First-principles data

| Formula | Space group | System | experiment | Method | Result |
|---|---|---|---|---|---|
| Fe6InRh5O18 | P-31m | - | - | r²SCAN+U | magnetization allowing for noncollinear spins 0.00 T; net magnetisation per magnetic atom with non-collinear spins allowed 0.00 μB |
| La4ThSb5 | I4/m | - | - | PBEsol | B_0 64 GPa |
| monoclinic ferrous molybdate (FeMoO4) | P2/c | - | FeMoO4 (II): Néel temperature = 45 K | r²SCAN+U | AFM–PM transition temperature T_N 30 K; mean-field ordering temperature 45 K; Weiss temperature -12 K; magnon energy bandwidth 9.8 meV; maximum magnon velocity 2.9 km s⁻¹; spin-wave velocity along the slowest direction 0.45 km s⁻¹ |
| tetragonal RbMoO5PCl | P4/nmm | - | - | r²SCAN+U | total magnetic moment per atom 0.0 μB/atom |
| monoclinic tripotassium hexafluorocobaltate (K3CoF6) | C2/m | - | - | r²SCAN+U | calculated smallest valence-to-conduction band separation at the same k-point 2.57 eV |
| CdZnSe2 | P3m1 | Cr on Zn's site | - | r²SCAN+rVV10 with HSE06 band edges | ε(+/0) − E_v 0.53 eV; E_c − ε(+/0) 1.23 eV |
| SrY2Si3O10 | P-1 | Zr on Y's site, site 2i at 0.34 0.24 0.69 | - | HSE06 | ε(+/0) − E_v 5.45 eV; E_c − ε(+/0) 1.37 eV; ε(0/-) − E_v 6.36 eV; E_c − ε(0/-) 0.46 eV; ε(-/2-) − E_v 6.43 eV; E_c − ε(-/2-) 0.39 eV |
| Cs2OsCl5F | I4mm | - | - | r²SCAN+rVV10 | AFM–PM transition temperature T_N 11 K; mean-field ordering temperature 14 K; Weiss temperature -18 K; magnon energy bandwidth 4.2 meV; maximum magnon velocity 3.2 km s⁻¹; spin-wave velocity along the slowest direction 2.0 km s⁻¹ |